Calculated properties

[r2SCAN+rVV10] Pt(001) on ZrO2(110) (polar orthorhombic hafnia structure): spacing = 2.08 Å
[r2SCAN+rVV10] Cu3Au(111) coating on SrF2(111): spacing = 2.37 Å
[r2SCAN+rVV10] Zr(0001) coating on TiSi(001): spacing = 1.81 Å
[r2SCAN+rVV10] CuPd(110) coating on TiC(110): spacing = 1.72 Å
[r2SCAN+rVV10] Pt(111) on La2SiO5(100) (X1 oxyorthosilicate structure): spacing = 2.27 Å
[r2SCAN+rVV10] W(110) coating on Pt-terminated PtCoO2(0001): spacing = 2.21 Å
[r2SCAN+rVV10] Fe(110) coating on N-terminated Ta2N(11−21): spacing = 1.34 Å
[r2SCAN+rVV10] V(110) coating on baddeleyite-type ZrO2(−111): spacing = 1.28 Å
[r2SCAN+rVV10] Ag(001) coating on Ca-terminated CaZrO3(010): spacing = 2.47 Å
[r2SCAN+rVV10] Rh(001) coating on Al-terminated Ti2AlC(0001): spacing = 1.72 Å
[r2SCAN+rVV10] In(101) on CaF2(111) (fluorite structure): spacing = 2.88 Å
[r2SCAN+rVV10] Zr(0001) coating on SrHfO3(001): spacing = 1.34 Å